r2SCAN meta-GGA gives molybdic oxide (MoO3) (space group Pna21) a conduction-band effective mass along c of 0.39 m0, an electron effective mass along the a axis of 1.2 m0 and an electron effective mass along [010] of 1.3 m0.
HSE06 hybrid DFT gives CsFeH3CP2O10 (space group P21/c) a calculated smallest direct band-gap energy E_g,dir of 4.18 eV.
DFT (PBEsol) predicts that Ca5InSi2 (space group Fmmm) has a density of states within about 0.4 eV of the Fermi energy of 0.620 states/eV per atom.
r2SCAN meta-GGA predicts that TiMn2Ga5(116) surface (space group I4/mmm) has a γ_surf of 1.20 J m-2.
HSE06 hybrid DFT gives C on Si's site next to interstitial O in 4H-SiC (space group P63mc) (remark: C_Si–O_i can rearrange into a lower defect) an E_bind for C(Si)^{0} + O(i)^{0} ⇌ (C(Si)–O(i))^{0} (positive means attraction) of 1.03 eV.
PET-OMat-S (machine-learned potential) gives SrHfCuAs2 (space group I-4m2) a V/N of 22.6 Å3/atom.
r²SCAN+rVV10 predicts that a self-trapped electron in K2AgAs3Se6 (space group P21/c) has an energy gain of the trapped state over the delocalized state of 0.05 eV, an energy level below the conduction band minimum of 0.59 eV and a lattice deformation energy of 0.54 eV.
r²SCAN+U gives LiTlNpI6 (space group P-31c) a n(Tl 6s) per atom summed over filled states of 2.0, a centre of gravity of the occupied Tl 6s states with respect to the top of the valence band of -3.98 eV, a n(Tl 6p) per atom summed over filled states of 0.9, a n(Np 6d) per atom summed over filled states of 2.3, a n(Np 5f) per atom summed over filled states of 3.9 and a centre of gravity of the occupied Np 5f states with respect to the top of the valence band of -1.62 eV.
r2SCAN meta-GGA gives Sc2TaRh5B2 (space group P4/mbm) a ⟨V_Bader⟩(Sc) of 9.8 Å³, a ⟨V_Bader⟩(Ta) of 13.4 Å³, a ⟨V_Bader⟩(Rh) of 17.5 Å³ and a ⟨V_Bader⟩(B) of 8.1 Å³.
r2SCAN meta-GGA gives NaCa3SbO6 (space group R-3c) an average Bader charge of Na of 0.85 e, an average Bader charge of Ca of 1.60 e, an average Bader charge of Sb of 2.96 e and an average Bader charge of O of -1.43 e.
r²SCAN+rVV10 gives a film of InSb (110) on Si (111), coincidence cell 4 a shortest distance across the interface of 2.59 Å.
r2SCAN meta-GGA predicts that Rh3GeB (space group P4/mbm) has a bulk elastic modulus of 227 GPa.
HSE03 predicts that diindium selenide (In2Se) (space group P-3m1) has a calculated bandgap of 0.00 eV.
r2SCAN meta-GGA gives ZrFe4Si2(001) surface (space group P42/mnm) (7.3 Å film) a net magnetic moment μ of 1.43 Bohr magnetons per atom.
r2SCAN meta-GGA gives RbAuC2 (space group P4/mmm) an enthalpy of formation of 0.06 eV/atom.
r2SCAN meta-GGA gives Ca3Pd2Zn7 (space group R-3m) a density of electronic states at ε_F of 0.48 per eV per atom.
r²SCAN+rVV10 predicts that a film of Sr2Nb5O9 (001) on TaRuSb (110) (remark: this method failed a lab check: work of separation) has an ideal work of separation of 1.58 J m-2.
DFT (PBEsol) gives AuCu3-type uranium trialuminide (+1.5% uniaxial strain along [001]) (remark: not the ground state; without LO-TO splitting) a highest Γ-point phonon frequency of 287 cm^-1.
r2SCAN meta-GGA gives CrZn7 (space group Fm-3m) (remark: metallic, and in good metals electrons carry most of the heat) a ratio of bulk modulus to shear modulus of 2.11, a longitudinal sound velocity v_L of 4.45 km/s, a transverse sound velocity of 2.40 km/s, an average elastic wave velocity v_m of 2.68 km/s, a Debye temperature T_D of 329 K and a lower limit of lattice thermal conductivity of 0.88 W/mK.
r²SCAN+rVV10 gives MnS6F2 (space group C2/m) a V/N of 18.5 Å3/atom.
PBEsol+DMFT predicts that Pd substituting for Cu in stannite Cu2HgGeS4 (space group I-42m) (1 in 8) has a max. long-lived d moment (PM state) of 0.021 Bohr magnetons and a max. instantaneous d moment of 0.462 Bohr magnetons.
r2SCAN meta-GGA predicts that AuZnGa2 (space group Cmcm) has an enthalpy of formation of -0.10 eV/atom.
r²SCAN+rVV10 predicts that CuZrF6·4H2O (space group P21/c) (remark: without LO-TO splitting) has a highest Γ-point phonon frequency of 3582 cm^-1.
r²SCAN+U gives CoPtSbO6 (space group P-31c) a saturation magnetization of 0.46 T and a spin polarization ratio at the Fermi level of -90 %.
r2SCAN meta-GGA predicts that La3PdAg2In3 (space group P-62m) has a plasma energy of 2.93 eV, an RMS Fermi velocity of 3.62 ×10⁵ m/s, a λ × ρ_0 of 21.7 ×10⁻¹⁶ Ω m², a lowest Drude plasma frequency of 2.52 eV, an ω_p,max of 3.62 eV and a ρλ product along the best axis of 13.8 ×10⁻¹⁶ Ω m².
r²SCAN+rVV10 predicts that SrZn2Br6 (space group C2/c) has a ⟨V_Bader⟩(Sr) of 19.9 Å³, a ⟨V_Bader⟩(Zn) of 13.9 Å³ and a ⟨V_Bader⟩(Br) of 39.4 Å³.
r²SCAN+U+rVV10 predicts that K2TlCu2Cl6 (space group C2/m) has a plasma energy of 0.83 eV, an RMS Fermi velocity of 1.17 ×10⁵ m/s, a λ × ρ_0 of 88.9 ×10⁻¹⁶ Ω m², a lowest Drude plasma frequency of 0.26 eV, an ω_p,max of 1.34 eV and a ρλ product along the best axis of 35.2 ×10⁻¹⁶ Ω m².
HSE06 hybrid DFT predicts that KAg2Cl3 (space group P-3m1) has a calculated smallest direct band-gap energy E_g,dir of 3.31 eV.
r2SCAN meta-GGA predicts that Co2NbIn (space group Fm-3m) has a magnetic moment at the Co site of 1.23 Bohr magnetons and a magnetic moment at the Nb site of -0.15 Bohr magnetons.
r²SCAN+rVV10 with HSE06 band edges gives F-43m GaAs(110) on F-43m CuBr(110) (remark: not checked against measurements) a barrier height for holes going from GaAs to CuBr of 0.62 eV and a barrier height for electrons going from CuBr to GaAs of -0.26 eV. Measurements on the interface of GaAs with CuBr find a valence band offset of 0.85 eV (in size, photoemission) and a conduction band offset of 0.74 eV (in size, photoemission).
HSE06 hybrid DFT gives ZrVCN (space group Pmma) an enthalpy of formation of -0.93 eV/atom.
r2SCAN meta-GGA predicts that Hf3Pd3Sb4 (space group I-43d) has a ⟨V_Bader⟩(Hf) of 15.3 Å³, a ⟨V_Bader⟩(Pd) of 20.2 Å³ and a ⟨V_Bader⟩(Sb) of 24.9 Å³.